[vdW-DF2] antifluorite K2Se (space group Fm-3m, #225): cell volume V = 473.6 Å³, number of formula units Z = 4
[DFT (r2SCAN)] LiAuCm4O8 (space group Cmmm): cell volume V = 383.6 Å³, number of atoms in the cell = 28
[r2SCAN+U] triclinic Lu7ZrW8O32 (space group P1, #1): cell volume V (Z = 1) = 560.6 Å³
[PW91] cubic TiSiO4 (space group F-43m, #216): cell volume V (24 atoms) = 504.9 Å³
[DFT-PBE] monoclinic TiNbSiGe (space group Cm, #8): cell volume V (Z = 2) = 127.8 Å³
[r2SCAN+rVV10] rhombohedral K3As7 (space group R-3, #148): cell volume V (hexagonal axes, 60 atoms) = 1988 Å³, volume per atom = 33.14 Å³
[MACE-MPA-0 (machine-learned potential)] monoclinic Sr2TiSnO6 (space group C2/m, #12): cell volume V = 258.4 Å³, number of formula units Z = 2
[DFT-PBEsol] hexagonal close-packed Ru: cell volume V = 26.61 Å³, number of atoms in the cell = 2
[DFT (r2SCAN)] ZrTi5Rh6 (space group Cmmm): cell volume V (24 atoms) = 367.2 Å³
[hybrid DFT (HSE06)] Gd3ScN (space group Pm-3m): cell volume V (Z = 1) = 124.3 Å³
[r2SCAN+rVV10] monoclinic FePSe4 (space group C2/m, #12): cell volume V (Z = 2) = 244.5 Å³
[MACE-MPA-0 (machine-learned potential)] orthorhombic ordered PbS0.75Te0.25 (space group Cmmm, #65): cell volume V = 469.6 Å³, number of atoms in the cell = 16
[DFT (r2SCAN)] tetragonal Zr2N (space group P42/mnm, #136): cell volume V = 96.84 Å³, number of formula units Z = 2
[DFT (r2SCAN)] orthorhombic Ti5Ge2N8 (space group Cmmm, #65): cell volume V (30 atoms) = 296.4 Å³
[hybrid DFT (HSE06)] rhombohedral Y3AlS (space group R-3m, #166): cell volume V (hexagonal axes) = 401.1 Å³, number of formula units Z = 3, volume per atom = 26.74 Å³
[PET-OMAD-S+D3(BJ) (machine-learned potential)] rhombohedral In2SeS (space group R3m, #160): cell volume V (hexagonal axes) = 621.2 Å³, number of formula units Z = 6, volume per atom = 25.89 Å³